Au3TaSe4 in P-43m | PET-OMAD-S (machine-learned potential) | lowest optical phonon at the zone centre (negative if imaginary): 31.58 cm⁻¹ | mean linear thermal expansion coefficient at 300 K: 6.293 10⁻⁶/K | mean Grüneisen parameter at 300 K: 0.455 | heat capacity at constant pressure at 300 K: 192.48 J/(mol K) | entropy at 298.15 K: 354.72 J/(mol K)
NaCl-type YBi | r2SCAN+rVV10, quasi-harmonic to first order, at constant pressure, with the electrons' part, if any | heat capacity at constant pressure at 300 K by r2SCAN: 49.6 J/(mol K)
AcOsAl4Si2 in P4/mmm | DFT-r2SCAN | energy above hull: 6 meV/atom | cohesive energy: 4.92 eV/atom | states at Fermi level: 0.35 per eV per atom | unenhanced Sommerfeld coefficient: 6.56 mJ/(mol K²) | density: 6.35 g/cm³ | formation energy with spin-orbit coupling: -0.493 eV/atom
HfFe2Al in Fm-3m | PBEsol+DMFT | electronic heat capacity coefficient γ: 24.456 mJ/(mol K²)
CoPtSe4 in P2/c | PBEsol+DMFT | electronic heat capacity coefficient γ: 4.032 mJ/(mol K²)
CaRuPtSi2 in I-4m2 | DFT-r2SCAN | energy above hull: 0.0 meV/atom | cohesive energy: 5.63 eV/atom | states at Fermi level: 0.28 per eV per atom | unenhanced Sommerfeld coefficient: 3.35 mJ/(mol K²) | density: 7.73 g/cm³ | formation energy with spin-orbit coupling: -0.941 eV/atom
YPdRuO6 in P21/m | a learned potential, harmonic, on a structure that the potential relaxed and DFT didn't | ratio of the lowest phonon gap's upper edge to its lower (1 if there is no gap) by a learned potential: 1.24 | zero-point energy by a learned potential: 69.5 meV per atom | vibrational entropy at 298 K by a learned potential: 168.3 J/(mol K)
NbWS3Se in R3m | PBEsol+DMFT | electronic heat capacity coefficient γ: 7.554 mJ/(mol K²)
Mn2Al3 in P4132 | DFT-r2SCAN | heat capacity at constant pressure at 300 K: 116.0 J/(mol K) | specific heat at 300 K: 0.607 J/(g K) | electrons part of heat capacity: 1.5 J/(mol K)
RuRhNi2Cu8 in I4/mmm | PBEsol+DMFT | electronic heat capacity coefficient γ: 39.20 mJ/(mol K²)
Sr2CuWO6 in I4/m | DFT-r2SCAN | vibrational entropy (50 K): 19 J/(mol K) | vibrational entropy (100 K): 68 J/(mol K) | vibrational entropy (200 K): 161 J/(mol K) | vibrational entropy (298 K): 235 J/(mol K) | vibrational entropy (600 K): 389 J/(mol K) | vibrational entropy (1000 K): 511 J/(mol K)
HfNiAl2 in P4/mmm | DFT-r2SCAN | energy above hull: 100 meV/atom | cohesive energy: 5.10 eV/atom | states at Fermi level: 0.38 per eV per atom | unenhanced Sommerfeld coefficient: 3.56 mJ/(mol K²) | density: 8.04 g/cm³ | formation energy with spin-orbit coupling: -0.548 eV/atom
Ni2Pt in Pnma | DFT-r2SCAN | energy above hull: 23 meV/atom | cohesive energy: 5.08 eV/atom | states at Fermi level: 0.69 per eV per atom | unenhanced Sommerfeld coefficient: 4.86 mJ/(mol K²) | density: 13.84 g/cm³ | formation energy with spin-orbit coupling: -0.076 eV/atom
amorphous Zr75Ti18Si7 | DFT-r2SCAN (remark: a learned potential made the glass; some cells are partly ordered) | vibrational entropy at 300 K: 4.44 k_B per atom | zero-point energy: 27.9 meV/atom
Na2AlOsO6 in Fm-3m | DFT-r2SCAN | energy above hull: 37 meV/atom | cohesive energy: 4.99 eV/atom | states at Fermi level: 0.27 per eV per atom | unenhanced Sommerfeld coefficient: 6.3 mJ/(mol K²) | density: 5.71 g/cm³ | formation energy with spin-orbit coupling: -1.902 eV/atom
Zr3Ga in Pm-3n | DFT-r2SCAN | lowest optical phonon at the zone centre (negative if imaginary): 122.2 cm⁻¹ | mean linear thermal expansion coefficient at 300 K: 9.216 10⁻⁶/K | mean Grüneisen parameter at 300 K: 1.472 | heat capacity at constant pressure at 300 K: 99.84 J/(mol K) | entropy at 298.15 K: 148.96 J/(mol K)